According to r2SCAN+U, Rb2NpF6 (P-31m) has a sizes of spin moments (with spin-orbit coupling, Np) of 2.46 μB and a net spin moment (with spin-orbit coupling) of 2.87 μB per formula unit.